MgHgZn$_2$TeSe$_3$ in Cm, ordering with Cm symmetry, 50% of pairs unlike by HSE12s (remark: doubtful: it includes the strain energy of another functional's geometry) → energy relative to the Cm order with 67% unlike pairs -4.236 meV/atom